Simulation summary

InBr2F in C2/m, #12 was studied in r2SCAN+rVV10, where its unit cell volume equals 450.1 Å³, its number of formula units Z equals 4 and its volume per atom equals 28.13 Å³. In3BAs4 in Pm, #6 was studied in DFT (PBE), where its unit cell volume equals 200.9 Å³ and its number of formula units Z equals 1. Cs2KIrO6 in Fm-3m was studied in DFT (r2SCAN), where its volume of the conventional unit cell (Z = 4) equals 730.2 Å³. Within DFT (LDA), CdZn3O4 in Amm2, #38 is found to have a cell volume V of 207.5 Å³ and a number of formula units Z of 2. TaMoTcTe6 in P1 was studied in r2SCAN+rVV10, where its cell volume (Z = 1) equals 234.7 Å³ and its volume per atom equals 26.08 Å³. NaAg2GaCl6 in R3, #146 was studied in DFT (PBEsol), where its unit cell volume (hexagonal axes, Z = 3) equals 668.3 Å³. Within DFT (r2SCAN), iron palladium (FePd) in Pmmm, #47 is found to have a unit cell volume (12 atoms) of 164.8 Å³. CoAg3Cu2Sn6 in P-3m1, #164 was studied in DFT (PBEsol), where its cell volume equals 238.9 Å³, its number of atoms in the cell equals 12 and its volume per atom equals 19.91 Å³. LaTeO4Cl in C2/m, #12 was studied in DFT (r2SCAN), where its unit cell volume (28 atoms) equals 559.2 Å³. Within DFT (r2SCAN), Li4Ga7Nb5O10 in P-6m2, #187 is found to have a cell volume of 312.0 Å³, a number of formula units Z of 1 and a volume per atom of 12.00 Å³. Y5Sb3O14 in Pm, #6 was studied in DFT (r2SCAN), where its cell volume V (22 atoms) equals 296.3 Å³ and its volume per atom equals 13.47 Å³. Al2B3N4P in Imm2 was studied in DFT (r2SCAN), where its unit cell volume equals 175.7 Å³ and its number of formula units Z equals 2. Within MACE-MPA-0 (machine-learned potential), γ-H2CdO2 is found to have a volume of the conventional unit cell (Z = 4) of 209.9 Å³. Within GFN1-xTB (tight binding), InGa5Sc2N8 in P-42m, #111 is found to have a conventional cell volume of 190.8 Å³, a number of formula units Z of 1 and a volume per atom of 11.93 Å³. Within r2SCANh, TaInF6 in Fm-3m, #225 is found to have a unit cell volume of 824.1 Å³ and a number of atoms in the cell of 32. Ge2SeS in P4/mmm, #123 was studied in PET-OMat-S (machine-learned potential), where its volume of the conventional unit cell equals 86.07 Å³ and its number of formula units Z equals 1. Within r2SCAN+U, CuNb2O6 in Pbcn is found to have a volume of the conventional unit cell of 407.5 Å³ and a number of atoms in the cell of 36. Within SevenNet-0 (machine-learned potential), HfZrCr6N8 in Fmmm, #69 (remark: not the ground state) is found to have a conventional cell volume (64 atoms) of 605.9 Å³. LaMo2Si2C in P4/mmm, #123 was studied in DFT (r2SCAN), where its cell volume (Z = 1) equals 98.34 Å³ and its volume per atom equals 16.39 Å³. Within DFT (r2SCAN), La5Pd5Cu2 in C2/m, #12 is found to have a unit cell volume of 564.2 Å³ and a number of atoms in the cell of 24. Within r2SCANh, Cd5TeSe4 in P3m1, #156 is found to have a volume of the conventional unit cell of 598.8 Å³ and a number of formula units Z of 2. Within BEEF-vdW, SrIn3 in R-3m, #166 (remark: doubtful: it relaxed to a cell whose proportions differ from the given one's by over 8%) is found to have a unit cell volume (hexagonal axes, Z = 3) of 387.9 Å³. Within rev-vdW-DF2, Al3GaTe2Se2 in Cm is found to have a volume of the unit cell (16 atoms) of 448.7 Å³. Within DFT (r2SCAN), WC-type tungsten mononitride is found to have a unit cell volume of 20.36 Å³ and a number of formula units Z of 1. 3R-tungsten diselenide in R3m, #160 was studied in optB86b-vdW, where its volume of the unit cell (hexagonal axes) equals 185.9 Å³ and its number of atoms in the cell equals 9. Within DFT (PBEsol), MgW2O6 in P-31m, #162 is found to have a volume of the unit cell (9 atoms) of 100.1 Å³. Within PET-OMat-S (machine-learned potential), CsLiZnS2 in I-4m2 is found to have a unit cell volume (Z = 2) of 237.8 Å³ and a volume per atom of 23.78 Å³. Tl4PuO5 in I4/m was studied in r2SCAN+U, where its volume of the unit cell equals 384.8 Å³ and its number of formula units Z equals 2. Within PET-OMat-S (machine-learned potential), UPtGa in P-62m is found to have a unit-cell volume (Z = 3) of 176.0 Å³. Within DFT (r2SCAN), distorted-rutile niobium dioxide in I41/a, #88 is found to have a cell volume (96 atoms) of 1129 Å³ and a volume per atom of 11.76 Å³. B2 TiRu in Pm-3m was studied in DFT (r2SCAN), where its volume of the conventional unit cell (2 atoms) equals 28.93 Å³. magnesium orthogermanate (Mg2GeO4) in Pbam, #55 was studied in DFT (PBEsol) (remark: doubtful: this method may have relaxed the cell to another structure than the given one), where its cell volume V (Z = 2) equals 133.6 Å³.